Computed values

tetragonal Sc₄GaS₃ (space group I4/mmm) by r2SCAN meta-GGA -> hull distance 23 meV/atom, cohesion energy 5.23 eV per atom, Fermi-level density of states 0.25 per eV per atom, unenhanced Sommerfeld coefficient γ 4.64 mJ/(mol K²), D_calc 3.87 g/cm^3
gallium germanium silicon oxide glass (Ga₀.₅₂Ge₀.₂₈Si₀.₂O₁.₇₄) by r2SCAN+rVV10 (remark: a learned potential made the glass) -> lattice vibrational entropy at room temperature 2.16 k_B per atom, zero point energy EZP 80.9 meV/atom
Ti3TaCo4 (space group R-3m) by r2SCAN meta-GGA -> hull distance 13 meV/atom, cohesion energy 5.46 eV per atom, Fermi-level density of states 0.69 per eV per atom, unenhanced Sommerfeld coefficient γ 13.04 mJ/(mol K²), D_calc 8.54 g/cm^3, formation energy per atom including spin-orbit coupling -0.347 eV per atom
HfTa2Se4S2 (space group Pm) by r2SCAN+rVV10 -> hull distance 87 meV/atom, cohesion energy 5.63 eV per atom, Fermi-level density of states 0.21 per eV per atom, unenhanced Sommerfeld coefficient γ 4.32 mJ/(mol K²), D_calc 7.59 g/cm^3, formation energy per atom including spin-orbit coupling -1.144 eV per atom
tetragonal MgZnO₂ (space group P4/nmm) by a learned potential, harmonic, on a structure that the potential relaxed and DFT didn't -> upper edge divided by lower edge of the lowest-frequency gap in the phonon spectrum computed with a machine-learning force field (1 without a gap) 1, zero-point energy from a machine-learned potential 64.6 meV/atom, S_vib (298 K, MLIP) 69.6 J/(mol K)
orthorhombic Zr₅Fe₆Al (space group Immm) by r2SCAN meta-GGA -> hull distance 196 meV/atom, cohesion energy 5.06 eV per atom, Fermi-level density of states 0.78 per eV per atom, unenhanced Sommerfeld coefficient γ 22.2 mJ/(mol K²), D_calc 6.92 g/cm^3
tetragonal IrNi₄ (space group I4/m) by PBEsol+DMFT -> electronic specific heat coefficient 37.830 mJ/(mol K²)
monoclinic TmScRh₂Te₂ (space group P2₁/m) by r2SCAN+rVV10, harmonic -> highest r2SCAN phonon frequency 227 cm^-1, r2SCAN vibrational entropy at 298 K 239.4 J/(mol K), frequency of the most unstable phonon mode from r2SCAN (negative, or 0 if all modes are stable) 0 cm^-1, 1D u_rms(Te) at 0 K (r2SCAN) 0.0359 Å, r2SCAN Te-projected mean phonon frequency ⟨ω⟩ 137 cm^-1, r²SCAN average force constant of tellurium 169 N/m